Simulation summary

[PET-OMat-S (machine-learned potential)] magnesium aluminum nitride Mg6Al2N in No. 225: frequency of the lowest Γ-point optical mode (negative values denote imaginary frequencies) = 111.8 cm^-1
[GW (G0W0@r²SCAN)] MgS2Te2Zn3 in No. 5: calculated band gap Eg = 2.97 eV
[DFT (r2SCAN)] Mg2Ag2Sn in P4/mbm: EFG tensor eigenvalue Vzz for Mg = 1.42 ×10²¹ V/m², Mg-site field-gradient asymmetry parameter = 0.36, abs(CQ) for Mg = 6.85 MHz, highest-frequency Mg NQR line = 2.01 MHz, EFG tensor eigenvalue Vzz for Ag = -3.43 ×10²¹ V/m², Ag-site field-gradient asymmetry parameter = 0.39
[r²SCAN shifted to the HSE06 gap with spin–orbit coupling] GaHPo in Cm: calculated absorption onset energy minus bandgap = 0.22 eV, linear absorption coefficient (direct transitions, 589 nm) = 6.2 per μm, photovoltaic efficiency limit of a 0.5 μm film from direct optical transitions = 22.3 %
[r²SCAN+rVV10] Zn2P2S6 (zinc hexathiohypodiphosphate) in No. 148: incompressibility = 36 GPa
[DFT (r2SCAN)] RbIO4 (rubidium metaperiodate) in No. 88, at 300 K: frequency at 50% cumulative lattice thermal conductivity for 100 nm grains = 37 cm^-1, frequency at 90% cumulative lattice thermal conductivity for 100 nm grains = 96 cm^-1
[DFT (r2SCAN)] scandium iridium boride Sc2Ir2B in No. 26: atomic volume = 14.4 Å3/atom
[DFT (r2SCAN)] TaNbMo4 intermetallic in No. 65: resistivity–mean free path product along the worst axis = 10.6 ×10⁻¹⁶ Ω m²
[r²SCAN with spin–orbit coupling] AuGe2S2 in No. 12, electrons (remark: The undoped crystal's own electrons and holes change the coefficient by 10 μV/K or more up to 10²¹ per cm³ at 300 K, up to 10²¹ at 600 K and up to 10²¹ at 900 K, and the second set's often at heavier doping and lower temperature too. Those values, of which some even have their sign reversed, hang on the overlap, and on giving electrons and holes the same relaxation time. r2SCAN can close a real gap. HSE06 gives these bands no gap): S (300 K, doping 1e+18 cm⁻³) = 20 μV/K, S (300 K, doping 1e+19 cm⁻³) = 20 μV/K, S (300 K, doping 1e+20 cm⁻³) = 21 μV/K, S (300 K, doping 1e+21 cm⁻³) = 11 μV/K
[HSE06+BSE] Kr in Im-3m: lowest direct exciton binding energy = 2.076 eV, first bright exciton energy EX = 6.561 eV, RI at 589 nm (incl. excitons) = 1.465 [experimental value: Kr (solid, Fm-3m): exciton binding energy = 1.53 eV (depends on the exciton model applied), refractive index = 1.346 (at 546.1 nm, solid at the triple point)]
[DFT (r2SCAN)] zirconium sulfide Zr9S2 in No. 141: EFG tensor eigenvalue Vzz for S = 1.82 ×10²¹ V/m², S-site field-gradient asymmetry parameter = 0.66, abs(CQ) for S = 3.05 MHz, highest-frequency S NQR line = 1.63 MHz
[hybrid DFT (HSE06)] Br3Cl in No. 2: calculated minimum direct energy gap = 2.93 eV